Computed values

crystal; space group; method; remark; result
Cs₄AuCuAs₂; C2/m; PET-OMat-S (machine-learned potential); -; "unit cell volume (16 atoms) 595.6 Å³; volume per atom 37.23 Å³"
Ca₂BeF₆; C2/c; r2SCAN+rVV10; -; "unit cell volume 411.8 Å³; number of formula units Z 4"
delafossite PdCoO2; R-3m; PET-OMat-S (machine-learned potential); -; "unit cell volume (hexagonal axes) 126.2 Å³; number of formula units Z 3; volume per atom 10.51 Å³"
WOF₄; P1̄; PET-MAD (a learned potential that was trained on r2SCAN), at its own relaxed structure and not DFT's; -; "unit cell volume 352.8 Å³; number of formula units Z 4; volume per atom 14.70 Å³"
kieserite (MgSO₄·H₂O); -; r²SCAN; -; unit cell volume (36 atoms) 355.7 Å³
CsRbSe; F-43m; PBE; -; "unit cell volume (Z = 4) 577.6 Å³; volume per atom 48.13 Å³"
KScVCl₆; P3̄1c; r2SCAN+U+rVV10; -; "unit cell volume 487.1 Å³; number of atoms in the cell 18"
La3Pd4Ga4; Immm; r²SCAN; -; "unit cell volume 474.5 Å³; number of formula units Z 2"
Ni₂ZnCu; Fm3̄m; LDA; -; "unit cell volume (Z = 4) 172.9 Å³; volume per atom 10.81 Å³"
Sr₄PtO₆; R3̄c; r2SCAN+rVV10; -; "unit cell volume (hexagonal axes, Z = 6) 968.2 Å³; volume per atom 14.67 Å³"
LaSc₅Zn₄; P4/mmm; PET-OMAD-S (machine-learned potential); -; "unit cell volume 201.2 Å³; number of formula units Z 1; volume per atom 20.12 Å³"
Ru2AgCu5; P4/mmm; PET-OMat-S (machine-learned potential); -; "unit cell volume (Z = 1) 105.7 Å³; volume per atom 13.22 Å³"
Pd₂CuAl₃; P3̄m1; r²SCAN; -; "unit cell volume 82.74 Å³; number of atoms in the cell 6"
TiCo3; Fm-3m; LDA; -; unit cell volume (16 atoms) 176.9 Å³
InGa₂AlO₆; C2/c; HSE06; -; "unit cell volume 440.5 Å³; number of formula units Z 4"
Ca₂MgSe₃; Cc; MACE-MPA-0 (machine-learned potential); -; "unit cell volume (Z = 4) 784.4 Å³; volume per atom 32.68 Å³"
Li₂MgAl₅; I4/mmm; r²SCAN; -; "unit cell volume 268.2 Å³; number of formula units Z 2; volume per atom 16.76 Å³"
CoNi2ZnN; P4/mmm; r²SCAN; -; unit cell volume (5 atoms) 51.85 Å³
rock-salt LuS; Fm-3m; r²SCAN; -; unit cell volume (8 atoms) 154.1 Å³
calcite-type ZnCO₃; -; r²SCAN; doubtful; "unit cell volume (hexagonal axes) 281.4 Å³; number of formula units Z 6"
Sn₄Te₃Se; C2; PBEsol; -; "unit cell volume 479.5 Å³; number of formula units Z 2; volume per atom 29.97 Å³"
Cd₆Te₄SSe; Cm; SevenNet-0 (machine-learned potential); -; "unit cell volume (24 atoms) 801.4 Å³; volume per atom 33.39 Å³"
TaNb₂N₅; Cmc2₁; r²SCAN; -; "unit cell volume 410.9 Å³; number of formula units Z 4"
Pt; Im-3m; SevenNet-l3i5 (machine-learned potential); -; "unit cell volume 31.88 Å³; number of atoms in the cell 2"